Crystal & Space group & Functional & Result \\
\hline
orthorhombic Li2GaAlO4 & Pmn21 & rSCAN & cell volume 164.1 Å³; number of formula units Z 2 \\
AuSe2 & Pma2 & DFT (r2SCAN) & cell volume (24 atoms) 570.0 Å³; volume per atom 23.75 Å³ \\
orthorhombic InCuSnS3 & Ama2 & DFT (PBEsol) & cell volume (Z = 4) 476.1 Å³ \\
rhombohedral rubidium lead triiodide & R-3c & DFT (r2SCAN) & cell volume (hexagonal axes) 1442 Å³; number of atoms in the cell 30 \\
monoclinic Ag2CaCl4 & C2/m & DFT (PBEsol) & cell volume (Z = 2) 349.9 Å³ \\
Al2Te3 & R3 & CHGNet 0.3.0+D3(BJ) (machine-learned potential) & cell volume (hexagonal axes, 30 atoms) 912.4 Å³ \\
orthorhombic nickel monosilicide & Pmmn & DFT (PBEsol) & cell volume (Z = 2) 45.23 Å³; volume per atom 11.31 Å³ \\
tetragonal Nb2Pd & P4/nmm & optPBE-vdW & cell volume 103.8 Å³; number of formula units Z 2 \\
triclinic C24H20N6O2 & P-1 & r2SCAN+rVV10 & cell volume (52 atoms) 468.0 Å³; volume per atom 9.000 Å³ \\
trigonal BaSr2NiSi2O8 & P-3m1 & hybrid DFT (HSE06) & cell volume 182.7 Å³; number of formula units Z 1 \\
monoclinic Li3H3As2 & Pm & DFT (PBEsol) & cell volume 122.1 Å³; number of atoms in the cell 8; volume per atom 15.26 Å³ \\
orthorhombic La2SnO5 & Pbam & SCAN+rVV10 & cell volume (Z = 2) 215.5 Å³ \\
monoclinic IrCu11 & C2/m & BLYP & cell volume 304.5 Å³; number of formula units Z 2; volume per atom 12.69 Å³ \\
ferroelectric LiNbO3 & R3c & SevenNet-l3i5 (machine-learned potential) & cell volume (hexagonal axes) 333.6 Å³; number of atoms in the cell 30; volume per atom 11.12 Å³ \\
rhombohedral Ni3Cu & R-3m & MACE-MPA-0 (machine-learned potential) & cell volume (hexagonal axes, Z = 3) 133.9 Å³; volume per atom 11.16 Å³ \\
tetragonal MgCo4Zn8 & I4/mmm & DFT (r2SCAN) & cell volume 354.6 Å³; number of formula units Z 2 \\